First-principles data

tetragonal Hf5Cu3 (P4/mmm); DFT (r2SCAN); unit cell volume: 144.7 Å³; number of atoms in the cell: 8
orthorhombic RbCaAuS2 (Cmme); MACE-MPA-0 (machine-learned potential); cell volume: 622.1 Å³; number of formula units Z: 4
monoclinic CsNiSn2O6 (C2/m); DFT (r2SCAN); conventional cell volume: 711.2 Å³; number of atoms in the cell: 40
ZnSiN2 (R3m); r2SCAN+rVV10; cell volume V (hexagonal axes, 12 atoms): 125.0 Å³
tetragonal MgCuPCl (I-4m2); DFT-PBE; unit-cell volume (16 atoms): 300.8 Å³
rutile GeO2 (P4_2/mnm); DFT-PBE; volume of the unit cell: 59.32 Å³; number of formula units Z: 2
orthorhombic CaPbTi2O6 (Amm2); DFT (r2SCAN); volume of the unit cell (Z = 2): 254.8 Å³
tetragonal ScPtC2 (P4/nmm); PET-OMat-S (machine-learned potential); conventional cell volume: 99.94 Å³; number of atoms in the cell: 8
chalcopyrite CdGeAs2 (I-42d); r2SCANh; cell volume (16 atoms): 400.8 Å³
L12 Zr3Al; BLYP; volume of the conventional unit cell (Z = 1): 87.08 Å³
tetragonal KAu4In2 (I4/mcm); DFT (r2SCAN); cell volume: 642.9 Å³; number of atoms in the cell: 28
tetragonal MnIr5Al4 (P4/mmm); DFT-PBEsol; unit cell volume: 134.4 Å³; number of atoms in the cell: 10
tetragonal ZrRhIn2 (I4/mmm); DFT (r2SCAN); volume of the unit cell (Z = 4): 314.1 Å³; volume per atom: 19.63 Å³
WGa9 (C2/m); DFT (r2SCAN); volume of the unit cell: 3037 Å³; number of formula units Z: 16; volume per atom: 18.98 Å³
Dy4O5S (P-3m1); DFT (r2SCAN); unit-cell volume (10 atoms): 148.3 Å³
tetragonal Sr2HfZrO6 (I4/m); MACE-MPA-0 (machine-learned potential); unit cell volume: 283.6 Å³; number of formula units Z: 2
TiGeAs (I4mm); DFT-PBEsol; cell volume: 93.64 Å³; number of formula units Z: 2; volume per atom: 15.61 Å³
orthorhombic BaSmIr (Pbcm); DFT (r2SCAN); volume of the conventional unit cell: 371.3 Å³; number of formula units Z: 4
rhombohedral In4AlP3Sb2 (R3m); PET-MAD-S 1.6 (machine-learned potential); volume of the unit cell (hexagonal axes): 840.6 Å³; number of atoms in the cell: 30; volume per atom: 28.02 Å³
Li2PaI8 (C2/m); r2SCAN+rVV10; cell volume V: 920.5 Å³; number of atoms in the cell: 22
monoclinic BaP2 (P2_1/c); r2SCAN+rVV10; cell volume (18 atoms): 479.2 Å³; volume per atom: 26.62 Å³
CoPdGa2 (P4/mmm); DFT (r2SCAN); volume of the conventional unit cell: 52.44 Å³; number of formula units Z: 1
AgCl (P63mc); WC; unit cell volume (Z = 2): 102.4 Å³
hexagonal HfNi2Ge (P6_3/mmc); DFT (r2SCAN); cell volume V (Z = 2): 112.0 Å³
MgSn2(BO3)2 (P-3); r2SCAN+rVV10; volume of the unit cell: 148.3 Å³; number of atoms in the cell: 11
rock-salt TaC (Fm-3m); DFT (r2SCAN); volume of the conventional unit cell (Z = 4): 88.86 Å³
Zr4HgC2Bi (P-6m2); DFT-PBEsol; unit cell volume: 143.2 Å³; number of formula units Z: 1
orthorhombic SmAlO3 (Pnma); hybrid DFT (HSE06); unit cell volume: 208.4 Å³; number of formula units Z: 4; volume per atom: 10.42 Å³
Y4Ni3Sn4 (R3); DFT (r2SCAN); unit-cell volume (hexagonal axes): 746.1 Å³; number of formula units Z: 3
orthorhombic Mg3Ga (Fmmm); MACE-MPA-0 (machine-learned potential); unit cell volume: 336.3 Å³; number of formula units Z: 4; volume per atom: 21.02 Å³
Fe5MnCoNi5 (Cm); DFT-PBEsol; conventional cell volume: 260.6 Å³; number of atoms in the cell: 24
tetragonal Mg6CuMnO8 (P4/mmm); PBE+U; volume of the conventional unit cell: 157.0 Å³; number of atoms in the cell: 16